crystal; symmetry; theory; result
Sr3Ni2Ge4; C2/m; r²SCAN; "unscreened free-carrier plasma energy ħω_p 3.63 eV; smallest principal Drude plasma energy ħω_p 0.97 eV; position of the lowest plasmon resonance 12.96 eV; −ε1/ε2 at 633 nm 0.03; opaque-surface solar absorptance α_sol 51 %"
Ba₆Rh₂Au; C2/m; r²SCAN; "unscreened free-carrier plasma energy ħω_p 1.91 eV; smallest principal Drude plasma energy ħω_p 1.73 eV; position of the lowest plasmon resonance 7.84 eV; opaque-surface solar absorptance α_sol 54 %; luminous transmittance of a 10 nm thick film 46 %; spectral width of the hyperbolic regime 0.00 eV"
Ag₄Zn₂Ga₅; C2/m; r²SCAN; "unscreened free-carrier plasma energy ħω_p 7.66 eV; smallest principal Drude plasma energy ħω_p 6.54 eV; position of the lowest plasmon resonance 11.60 eV; −ε1/ε2 at 633 nm 1.5; opaque-surface solar absorptance α_sol 17 %; luminous transmittance of a 10 nm thick film 18 %"
Ca₂Pt₃CuGe₄; P4̄m2; r²SCAN; "unscreened free-carrier plasma energy ħω_p 4.85 eV; smallest principal Drude plasma energy ħω_p 2.88 eV; position of the lowest plasmon resonance 14.18 eV; −ε1/ε2 at 633 nm 0.83; opaque-surface solar absorptance α_sol 34 %; luminous transmittance of a 10 nm thick film 39 %"